Calculated properties

- YFe6Al6 (Immm): r2SCAN largest atomic moment 2.38 μB, magnetisation 0.78 T, size of the spin polarisation at Fermi level 5 %
- BaAlF5 (P2_12_12_1), gap: HSE06, wavelength: 589, thickness: 500: an independent-particle absorption spectrum (r2SCAN, shifted to HSE06's gap) calculated height of the onset of absorption above the band gap 0.16 eV, spread of the onset of absorption between polarisations 0.25 eV, absorption coefficient at 589 nm 0.00 per μm, limiting solar efficiency of a film 500 nm thick 0.0 %, refractive index at 589 nm 1.48, birefringence at 589 nm 0.009
- ordered HfBr0.5Cl2.5 (Amm2): HSE06+D3 calculated least direct gap 1.10 eV, density 4.87 g/cm³
- ordered Mg0.5Zn0.5O (I4_1/amd): r2SCAN lattice constant a 4.227 Å, lattice constant c 8.516 Å, density 5.312 g/cm³, mean distance to the nearest neighbour 2.096 Å